First-principles data

## β-CsBiS2
hybrid DFT (HSE06) results
volume of the conventional unit cell: 563.3 Å³
number of formula units Z: 4